Computed values

Q: What does HSE06+SOC give for CdZnSn2Sb4 (space group #82)?
A: The valence band effective density of states Nv at 300 K is 5.7e+18 per cm³.

Task: estimate the r²SCAN+rVV10 result for CeHICl (space group #164).
Answer: valence band effective density of states Nv at 300 K 1.1e+20 per cm³, separation of the two highest valence bands in the VBM spin channel 0.08 eV and energy spacing ΔE between the α- and β-spin valence-band tops 1.78 eV

Task: estimate the r²SCAN+U result for CrVW2O8 (space group Cmmm).
Answer: valence band effective density of states Nv at 300 K 3e+19 per cm³, separation of the two highest valence bands in the VBM spin channel 0.75 eV and energy spacing ΔE between the α- and β-spin valence-band tops 1.85 eV

Task: estimate the r²SCAN+U result for CaNi2O4 (space group #141).
Answer: valence band effective density of states Nv at 300 K 2.5e+19 per cm³, separation of the two highest valence bands in the VBM spin channel 0.22 eV and energy spacing ΔE between the α- and β-spin valence-band tops 0.69 eV

Task: estimate the r2SCAN result for AgCuInCl6 (space group C2).
Answer: valence band effective density of states Nv at 300 K 2.2e+19 per cm³, separation of the two highest valence bands in the VBM spin channel 0.56 eV and energy spacing ΔE between the α- and β-spin valence-band tops 0.24 eV

Q: What does r2SCAN give for Rb2PaNp3O12 (space group #1)?
A: The valence band effective density of states Nv at 300 K is 4.7e+20 per cm³, the separation of the two highest valence bands in the VBM spin channel is 0.29 eV and the energy spacing ΔE between the α- and β-spin valence-band tops is 0.75 eV.

Q: What does r²SCAN+rVV10 give for C14H32Gd2O28 (space group #2)?
A: The valence band effective density of states Nv at 300 K is 6.2e+20 per cm³, the separation of the two highest valence bands in the VBM spin channel is 0.00 eV and the energy spacing ΔE between the α- and β-spin valence-band tops is 0.01 eV.

Q: What does r²SCAN+rVV10 give for K4Ac3NpS8 (space group #166)?
A: The valence band effective density of states Nv at 300 K is 2.9e+20 per cm³, the separation of the two highest valence bands in the VBM spin channel is 0.00 eV and the energy spacing ΔE between the α- and β-spin valence-band tops is 1.71 eV.